DFT results

At the r2SCAN+rVV10 level, a W(111) contact to 1L-PbI₂ shows a WF of the contact of 4.288 eV.